Compound; Space group; System; Theory; Result
tetragonal In4GaN5; I4/m, #87; uniaxially strained by +1.6% along [100], zero transverse strain; DFT-r2SCAN; "strain energy 2.725 meV/atom; σ (uniaxial, tension positive) 4.793 GPa"
junction between PbHfO3 and CaZrO3, pseudomorphic on PbHfO3(001); -; -; a dielectric-dependent hybrid+SOC; "valence-band edge of PbHfO3 above that of CaZrO3 1.128 eV; theoretical band gap Eg of PbHfO3 3.484 eV; theoretical band gap Eg of CaZrO3 5.979 eV"
Ba4Cu3Te3; P-3m1; -; DFT-r2SCAN; "density 5.24 g/cc; E_hull (compound itself excluded from the hull) 74 meV/atom; crystal binding energy relative to isolated atoms 3.87 eV per atom; DOS at the Fermi level 0.26 per eV per atom"
SrPdIn5; P4/mmm; -; DFT-r2SCAN; "NN Pd–In separation 2.82 Å; smallest indium–indium separation d_min 3.00 Å; NN Sr–In separation 3.34 Å"
CaYb2O4; Pnma; -; DFT-r2SCAN; Js 0.25 T
orthorhombic Ti2B3; Cmcm, #63; -; DFT-r2SCAN; incompressibility 240 GPa
rhombohedral TiVO3; R-3, #148; -; r²SCAN+U; density 4.65 g/cc
YPt6Ga4; P-6m2; -; DFT-r2SCAN; "lightness (L*) 78; a* value 1; CIELAB b* 4; CIELAB chroma C* 4"